According to r2SCAN, monoclinic LiKP2O6 (C2) has a ρ of 2.47 g cm⁻³, a decomposition energy (negative if stable) of 34 meV atom⁻¹ and an E_coh of 5.04 eV/atom.
According to r2SCAN, gamma-CuTi-type AgZr has a ρ of 8.26 g cm⁻³, an E_coh of 4.40 eV/atom and a DOS at E_F of 0.55 per eV per atom.
According to vdW-DF3-opt2, orthorhombic IrBiS (Pca21) has a ρ of 12.09 g cm⁻³ and a decomposition energy (negative if stable) of 19 meV atom⁻¹. Measurements on IrBiS (pyrite type, P213) find a density of 12.41 g/cm³ (298 K, ordered, X-ray density).
According to r2SCAN, HfTaReNi (F-43m) has a ρ of 15.67 g cm⁻³, an E_coh of 6.95 eV/atom and a DOS at E_F of 0.883 per eV per atom.
At the r2SCAN level, tetragonal CrEuO2 (P4/mmm) shows a ρ of 7.53 g cm⁻³, a decomposition energy (negative if stable) of 55 meV atom⁻¹, an E_coh of 5.42 eV/atom and a DOS at E_F of 0.92 per eV per atom.
According to r²SCAN+rVV10, orthorhombic TiZnCs2Se4 (C222) has a ρ of 4.84 g cm⁻³ and an E_coh of 3.64 eV/atom.
At the r2SCAN level, tetragonal NiLi2H2 (I4/mmm) shows a ρ of 2.93 g cm⁻³, a decomposition energy (negative if stable) of 98 meV atom⁻¹, an E_coh of 2.77 eV/atom and a DOS at E_F of 0.11 per eV per atom.
At the r2SCAN level, tetragonal SrTe2 (I4/mcm) shows a ρ of 5.39 g cm⁻³ and an E_coh of 3.45 eV/atom.
According to r2SCAN, Ca3Zn6Ga2N8 (P3m1) has a ρ of 5.50 g cm⁻³, a decomposition energy (negative if stable) of 47 meV atom⁻¹ and an E_coh of 3.63 eV/atom.
According to r2SCAN, cubic DyBa2SbO6 (Fm-3m) has a ρ of 7.24 g cm⁻³ and a decomposition energy (negative if stable) of -110 meV atom⁻¹. Experimentally, it has a density of 7.259 g/cm³ (cubic).
According to r²SCAN+rVV10, orthorhombic PbRbSb (Pnma) has a ρ of 5.97 g cm⁻³, a decomposition energy (negative if stable) of -37 meV atom⁻¹ and an E_coh of 2.66 eV/atom.
According to r²SCAN+rVV10, monoclinic Be2NaF5 (Cm) has a ρ of 2.49 g cm⁻³ and an E_coh of 5.02 eV/atom.
At the r²SCAN+U level, tetragonal MgLa2O4 (I4/m) shows a ρ of 5.08 g cm⁻³.
At the r2SCAN level, rhombohedral Mn5LuSb6 (R-3) shows a ρ of 7.00 g cm⁻³, a decomposition energy (negative if stable) of 68 meV atom⁻¹, an E_coh of 3.31 eV/atom and a DOS at E_F of 0.36 per eV per atom.
At the r²SCAN+rVV10 level, orthorhombic Bi2AgNa5 (Pmmn) shows a ρ of 4.71 g cm⁻³, a decomposition energy (negative if stable) of 38 meV atom⁻¹, an E_coh of 2.12 eV/atom and a DOS at E_F of 0.01 per eV per atom.
At the r2SCAN level, rhombohedral Ni17Co3V3P6 (R3m) shows a ρ of 7.75 g cm⁻³, a decomposition energy (negative if stable) of 69 meV atom⁻¹, an E_coh of 4.78 eV/atom and a DOS at E_F of 0.46 per eV per atom.